DFT results

r²SCAN predicts that Pt₃Pd₂La in No. 191 has a 5d orbital population per La atom (occupied states) of 1.9, an occupied La 5d band centre relative to E_F of -3.19 eV, a 4f orbital population per La atom (occupied states) of 0.2, an occupied La 4f band centre relative to E_F of -2.28 eV, a 4d orbital population per Pd atom (occupied states) of 9.2 and an occupied Pd 4d band centre relative to E_F of -2.98 eV.
r²SCAN gives Ga₃ZnAg₂ in No. 25 a 4d orbital population per Ag atom (occupied states) of 9.8, an occupied Ag 4d band centre relative to E_F of -5.31 eV, a 3d orbital population per Zn atom (occupied states) of 10, an occupied Zn 3d band centre relative to E_F of -8.00 eV, a 4s orbital population per Ga atom (occupied states) of 1.3 and an occupied Ga 4s band centre relative to E_F of -6.04 eV.
r²SCAN gives BaCaCu2Ga2 in P-3m1 a 4p orbital population per Ga atom (occupied states) of 2.9 and an occupied Ga 4p band centre relative to E_F of -1.72 eV.
r²SCAN+rVV10 gives VTl₂RbSe₄ in No. 121 a 4p orbital population per Rb atom (occupied states) of 6.0, a centroid of the occupied Rb 4p PDOS (E_VBM = 0) of -10.28 eV, a 6s orbital population per Tl atom (occupied states) of 1.8, a centroid of the occupied Tl 6s PDOS (E_VBM = 0) of -4.06 eV, a 6p orbital population per Tl atom (occupied states) of 1.1 and a 3d orbital population per V atom (occupied states) of 3.7.
r²SCAN+U predicts that Ce2Te4O11 in C2/c has a 5d orbital population per Ce atom (occupied states) of 1.1, a centroid of the occupied Ce 5d PDOS (E_VBM = 0) of -5.39 eV, a 4f orbital population per Ce atom (occupied states) of 1.2, a centroid of the occupied Ce 4f PDOS (E_VBM = 0) of -0.33 eV, a 5s orbital population per Te atom (occupied states) of 1.3 and a centroid of the occupied Te 5s PDOS (E_VBM = 0) of -10.26 eV.
r²SCAN+rVV10 gives SbNS₂F₆ in No. 12 a 3p orbital population per S atom (occupied states) of 3.3, a centroid of the occupied S 3p PDOS (E_VBM = 0) of -2.32 eV, a 2p orbital population per F atom (occupied states) of 5.6 and a centroid of the occupied F 2p PDOS (E_VBM = 0) of -2.93 eV.
r²SCAN predicts that Fe₆V₅Ti in No. 65 has a 3d orbital population per Ti atom (occupied states) of 3.0, an occupied Ti 3d band centre relative to E_F of -2.24 eV, a 3d orbital population per V atom (occupied states) of 3.9, an occupied V 3d band centre relative to E_F of -2.39 eV, a 3d orbital population per Fe atom (occupied states) of 6.7 and an occupied Fe 3d band centre relative to E_F of -2.94 eV.
r²SCAN predicts that Pt₈Ca₃As in No. 160 has a 5d orbital population per Pt atom (occupied states) of 9.1, an occupied Pt 5d band centre relative to E_F of -3.26 eV, a 4s orbital population per As atom (occupied states) of 1.8, an occupied As 4s band centre relative to E_F of -11.17 eV, a 4p orbital population per As atom (occupied states) of 3.5 and an occupied As 4p band centre relative to E_F of -4.04 eV.
r²SCAN predicts that Rh₂SrSb₂ in No. 129 has a 4d orbital population per Rh atom (occupied states) of 8.6, an occupied Rh 4d band centre relative to E_F of -2.59 eV, a 5s orbital population per Sb atom (occupied states) of 1.6, an occupied Sb 5s band centre relative to E_F of -10.10 eV, a 5p orbital population per Sb atom (occupied states) of 3.5 and an occupied Sb 5p band centre relative to E_F of -3.70 eV.
r²SCAN+U gives GaCoTeO₆ in No. 102 a 3d orbital population per Co atom (occupied states) of 7.1, a centroid of the occupied Co 3d PDOS (E_VBM = 0) of -2.30 eV, a 4s orbital population per Ga atom (occupied states) of 0.5, a centroid of the occupied Ga 4s PDOS (E_VBM = 0) of -6.58 eV, a 4p orbital population per Ga atom (occupied states) of 0.7 and a centroid of the occupied Ga 4p PDOS (E_VBM = 0) of -4.60 eV.
r²SCAN+rVV10 predicts that PaBi₂NaS₆ in No. 146 has a 6s orbital population per Bi atom (occupied states) of 1.9, a centroid of the occupied Bi 6s PDOS (E_VBM = 0) of -9.81 eV, a 6p orbital population per Bi atom (occupied states) of 2.1, a 6d orbital population per Pa atom (occupied states) of 2.7, a 5f orbital population per Pa atom (occupied states) of 1.7 and a centroid of the occupied Pa 5f PDOS (E_VBM = 0) of -1.24 eV.
r²SCAN+rVV10 predicts that UNa₄Te₅ in No. 87 has a 6d orbital population per U atom (occupied states) of 2.7, a 5f orbital population per U atom (occupied states) of 2.9, an occupied U 5f band centre relative to E_F of -0.61 eV, a 5s orbital population per Te atom (occupied states) of 1.7, an occupied Te 5s band centre relative to E_F of -9.88 eV and a 5p orbital population per Te atom (occupied states) of 4.6.
r²SCAN+rVV10 predicts that AuGe4Te5 in I4/mmm has a 5d orbital population per Au atom (occupied states) of 9.7, an occupied Au 5d band centre relative to E_F of -4.29 eV, a 4s orbital population per Ge atom (occupied states) of 1.8, an occupied Ge 4s band centre relative to E_F of -7.67 eV, a 4p orbital population per Ge atom (occupied states) of 2.3 and a 5s orbital population per Te atom (occupied states) of 1.8.
r²SCAN predicts that Be₃ZnRbF₉ in No. 188 has a 4p orbital population per Rb atom (occupied states) of 6.0, a centroid of the occupied Rb 4p PDOS (E_VBM = 0) of -6.90 eV, a 3d orbital population per Zn atom (occupied states) of 10, a centroid of the occupied Zn 3d PDOS (E_VBM = 0) of -2.03 eV, a 2p orbital population per F atom (occupied states) of 5.7 and a centroid of the occupied F 2p PDOS (E_VBM = 0) of -2.38 eV.
r²SCAN gives InBa in No. 51 a 5p orbital population per Ba atom (occupied states) of 5.9, an occupied Ba 5p band centre relative to E_F of -14.19 eV, a 5s orbital population per In atom (occupied states) of 1.6, an occupied In 5s band centre relative to E_F of -5.02 eV, a 5p orbital population per In atom (occupied states) of 2.7 and an occupied In 5p band centre relative to E_F of -1.23 eV.
r²SCAN predicts that OsRbO₃ in No. 194 has a 4p orbital population per Rb atom (occupied states) of 6.0, a centroid of the occupied Rb 4p PDOS (E_VBM = 0) of -9.99 eV, a 5d orbital population per Os atom (occupied states) of 5.4, a centroid of the occupied Os 5d PDOS (E_VBM = 0) of -4.30 eV, a 2p orbital population per O atom (occupied states) of 4.9 and a centroid of the occupied O 2p PDOS (E_VBM = 0) of -3.76 eV.
r²SCAN predicts that TiAgF₆ in No. 2 has a 4d orbital population per Ag atom (occupied states) of 9.2, a centroid of the occupied Ag 4d PDOS (E_VBM = 0) of -2.10 eV, a 3d orbital population per Ti atom (occupied states) of 1.7, a centroid of the occupied Ti 3d PDOS (E_VBM = 0) of -3.94 eV, a 2p orbital population per F atom (occupied states) of 5.5 and a centroid of the occupied F 2p PDOS (E_VBM = 0) of -2.94 eV.
r²SCAN gives Zn₇Au₂Zr₃ in No. 166 a 4d orbital population per Zr atom (occupied states) of 3.5, an occupied Zr 4d band centre relative to E_F of -1.72 eV, a 5d orbital population per Au atom (occupied states) of 9.7, an occupied Au 5d band centre relative to E_F of -5.25 eV, a 3d orbital population per Zn atom (occupied states) of 10 and an occupied Zn 3d band centre relative to E_F of -7.48 eV.
r²SCAN+U predicts that Fe₅O₁₃P₃ in No. 11 has a 3d orbital population per Fe atom (occupied states) of 6.1, a centroid of the occupied Fe 3d PDOS (E_VBM = 0) of -4.07 eV, a 3p orbital population per P atom (occupied states) of 1.0, a centroid of the occupied P 3p PDOS (E_VBM = 0) of -6.86 eV, a 2p orbital population per O atom (occupied states) of 5.1 and a centroid of the occupied O 2p PDOS (E_VBM = 0) of -4.64 eV.
r²SCAN+rVV10 predicts that BiVTi in No. 139 has a 3d orbital population per Ti atom (occupied states) of 2.9, an occupied Ti 3d band centre relative to E_F of -1.53 eV, a 3d orbital population per V atom (occupied states) of 3.9, an occupied V 3d band centre relative to E_F of -1.57 eV, a 6s orbital population per Bi atom (occupied states) of 1.8 and an occupied Bi 6s band centre relative to E_F of -10.86 eV.
r²SCAN predicts that HfAs₂ in No. 129 has a 5d orbital population per Hf atom (occupied states) of 3.0, an occupied Hf 5d band centre relative to E_F of -3.29 eV, a 4s orbital population per As atom (occupied states) of 1.6, an occupied As 4s band centre relative to E_F of -11.09 eV, a 4p orbital population per As atom (occupied states) of 3.5 and an occupied As 4p band centre relative to E_F of -3.50 eV.
r²SCAN+rVV10 gives C6H11Cd2Cl5N2O3 in P-1 a 2p orbital population per C atom (occupied states) of 2.6, a centroid of the occupied C 2p PDOS (E_VBM = 0) of -5.17 eV, a 2p orbital population per O atom (occupied states) of 4.8, a centroid of the occupied O 2p PDOS (E_VBM = 0) of -3.91 eV, a 3p orbital population per Cl atom (occupied states) of 5.7 and a centroid of the occupied Cl 3p PDOS (E_VBM = 0) of -1.14 eV.
r²SCAN gives K2SnF6 in P-3m1 a 2p orbital population per F atom (occupied states) of 5.7 and a centroid of the occupied F 2p PDOS (E_VBM = 0) of -0.99 eV.
r²SCAN+rVV10 predicts that Nd₂PrCs₃Te₆ in No. 12 has a 5p orbital population per Te atom (occupied states) of 4.8 and a centroid of the occupied Te 5p PDOS (E_VBM = 0) of -1.44 eV.
r²SCAN predicts that Yb2Co2SiC in Immm has a 5d orbital population per Yb atom (occupied states) of 1.8, a 4f orbital population per Yb atom (occupied states) of 13.6, an occupied Yb 4f band centre relative to E_F of -0.59 eV, a 3d orbital population per Co atom (occupied states) of 7.9, an occupied Co 3d band centre relative to E_F of -2.22 eV and a 3p orbital population per Si atom (occupied states) of 3.0.
r²SCAN+rVV10 gives C₁₃H₁₆N₄O₅ in No. 9 a 2p orbital population per N atom (occupied states) of 3.2 and a centroid of the occupied N 2p PDOS (E_VBM = 0) of -5.67 eV.
r²SCAN predicts that AuSbAs in P213 has a 5d orbital population per Au atom (occupied states) of 9.5, an occupied Au 5d band centre relative to E_F of -5.48 eV, a 5s orbital population per Sb atom (occupied states) of 1.8, an occupied Sb 5s band centre relative to E_F of -9.38 eV, a 5p orbital population per Sb atom (occupied states) of 3.2 and an occupied Sb 5p band centre relative to E_F of -3.59 eV.
r²SCAN gives Y₃CaSe₄ in No. 139 a 4d orbital population per Y atom (occupied states) of 2.2, a 4p orbital population per Se atom (occupied states) of 4.8 and an occupied Se 4p band centre relative to E_F of -5.11 eV.
r²SCAN gives Ni₂Sc₆Si in No. 71 a 3d orbital population per Sc atom (occupied states) of 1.9, an occupied Sc 3d band centre relative to E_F of -1.60 eV, a 3d orbital population per Ni atom (occupied states) of 8.8, an occupied Ni 3d band centre relative to E_F of -2.44 eV, a 3p orbital population per Si atom (occupied states) of 3.4 and an occupied Si 3p band centre relative to E_F of -2.77 eV.
r²SCAN gives Ni₂YLa in No. 26 a 5d orbital population per La atom (occupied states) of 2.5, an occupied La 5d band centre relative to E_F of -2.03 eV, a 4f orbital population per La atom (occupied states) of 0.2, an occupied La 4f band centre relative to E_F of -1.50 eV, a 4d orbital population per Y atom (occupied states) of 2.0 and an occupied Y 4d band centre relative to E_F of -1.90 eV.
r²SCAN gives Ba3InSb2O9 in P-3m1 a 5p orbital population per Ba atom (occupied states) of 5.9, an occupied Ba 5p band centre relative to E_F of -13.46 eV, a 5s orbital population per In atom (occupied states) of 0.5, an occupied In 5s band centre relative to E_F of -7.70 eV, a 5p orbital population per In atom (occupied states) of 0.7 and an occupied In 5p band centre relative to E_F of -6.20 eV.
r²SCAN+U predicts that Cu₂V₃WP₆O₂₄ in No. 1 has a 3p orbital population per P atom (occupied states) of 1.0, an occupied P 3p band centre relative to E_F of -7.18 eV, a 2p orbital population per O atom (occupied states) of 5.0 and an occupied O 2p band centre relative to E_F of -5.03 eV.